K2BaCd2S4 (C2/m) | HSE06 | unit cell volume: 551.1 Å³ | number of atoms in the cell: 18 | volume per atom: 30.61 Å³
rutile-type SiO2 | PBEsol | volume of the unit cell (6 atoms): 47.13 Å³ | volume per atom: 7.856 Å³
C13H6Te12 (P-1) | rVV10 | volume of the unit cell (62 atoms): 1288 Å³
MgGeBi2 (I-42d) | r²SCAN | unit cell volume (16 atoms): 550.3 Å³
MgGeP2 (I-42d) | SevenNet-0 (machine-learned potential) | conventional cell volume (16 atoms): 362.0 Å³
SnSb7 (R3m) | LDA | volume of the unit cell (hexagonal axes, 24 atoms): 702.0 Å³ | volume per atom: 29.25 Å³
Ga2S3 (Pbcn) | r²SCAN | volume of the unit cell: 354.8 Å³ | number of formula units Z: 4
SrSc2B2O7 (R32) | PBEsol | unit-cell volume (hexagonal axes): 591.4 Å³ | number of atoms in the cell: 36
chalcopyrite MgSiP2 | r²SCAN | unit cell volume (Z = 4): 332.8 Å³
Cd6Hg2MgZnSe10 (P1) | PET-OMat-S (machine-learned potential) | unit cell volume: 581.6 Å³ | number of formula units Z: 1 | volume per atom: 29.08 Å³
CaY2O4 (Fd-3m) | HSEsol | conventional cell volume (56 atoms): 861.8 Å³
Au5Sn (R32) | PET-OMAD-S (machine-learned potential) | volume of the unit cell (hexagonal axes, 18 atoms): 320.5 Å³
Ba2ThN2 (P-3m1) | r2SCAN+rVV10 | cell volume (Z = 2): 258.8 Å³ | volume per atom: 25.88 Å³
Rh5IrSe8 (P2/m) | r²SCAN | unit cell volume: 260.3 Å³ | number of formula units Z: 1
Ti3In (Pm-3m) | PBE | volume of the unit cell: 72.40 Å³ | number of formula units Z: 1 | volume per atom: 18.10 Å³
Li3IrH4 (Cmcm) | r²SCAN | unit cell volume (32 atoms): 295.0 Å³
LaNi2B2C (I4/mmm) | MACE-MPA-0 (machine-learned potential) | unit cell volume: 141.7 Å³ | number of formula units Z: 2
YScAg2 (Fm-3m) | PBE | unit cell volume: 357.1 Å³ | number of formula units Z: 4
MgBeZn4Se2Te4 (Cm) | PBEsol | conventional cell volume: 613.7 Å³ | number of atoms in the cell: 24
Cd2SnMgO4 (P4mm) | PBE | unit cell volume: 122.6 Å³ | number of atoms in the cell: 8 | volume per atom: 15.32 Å³
MgHgW2O8 (P2) | PBE | unit cell volume: 150.2 Å³ | number of atoms in the cell: 12
CsLaSTe (R3m) | PBEsol | volume of the conventional unit cell (hexagonal axes, 12 atoms): 434.0 Å³
La2ScGe2 (Immm) | r2SCAN+SOC | cell volume V (Z = 2): 264.6 Å³
MgPt2Zn (P4/mmm) | r²SCAN | cell volume: 58.76 Å³ | number of atoms in the cell: 4
HfPt3Si4 (Pm) | PET-MAD-S 1.6 (machine-learned potential) | unit-cell volume (8 atoms): 128.0 Å³ | volume per atom: 16.01 Å³
Ga4NSb2As (I-42m) | r²SCAN | cell volume V (Z = 2): 352.2 Å³ | volume per atom: 22.01 Å³
InTaSe2 (P6_3/mmc) | r²SCAN | unit cell volume (8 atoms): 191.3 Å³
UPdSn (P63/mmc) | PET-OMat-S (machine-learned potential) | unit-cell volume (Z = 2): 125.6 Å³
LiCrRu2 (Fm-3m) | PBEsol | unit cell volume (16 atoms): 191.3 Å³ | volume per atom: 11.95 Å³
V5Rh6Zn (Immm) | r²SCAN | cell volume: 323.3 Å³ | number of atoms in the cell: 24
Ga11Ti2V11O48 (P1) | r²SCAN | volume of the conventional unit cell (Z = 1): 704.9 Å³ | volume per atom: 9.790 Å³
Cu3AgPO2 (Amm2) | r2SCAN+rVV10 | cell volume V: 175.4 Å³ | number of formula units Z: 2